1. Ni₂SbTe₂ (P6₃/mmc): r2SCAN meta-GGA a-axis plasma energy 3.9 eV, Drude plasma energy ħω_p in the c direction 2.0 eV
2. InPd₅Se (P4/mmm): r2SCAN meta-GGA plasma frequency 3.4 eV, square root of the mean-square Fermi velocity 0.38 ×10⁶ m/s, ω_log 12 meV, coupling-weighted RMS phonon energy 14 meV, Eliashberg function moment 2∫ω α²F(ω) dω 72 meV², phonon energy ħω where cumulative λ(ω) reaches λ/2 12 meV
3. CuAl2-type Ta2Ni (I4/mcm): r2SCAN meta-GGA plasma frequency 4.0 eV, square root of the mean-square Fermi velocity 0.34 ×10⁶ m/s, ω_log 14 meV, coupling-weighted RMS phonon energy 17 meV, Eliashberg function moment 2∫ω α²F(ω) dω 160 meV², phonon energy ħω where cumulative λ(ω) reaches λ/2 14 meV
4. SrAu2Al2 (P4/nmm): PBEsol+SOC a-axis plasma energy 5.1 eV, Drude plasma energy ħω_p in the c direction 2.9 eV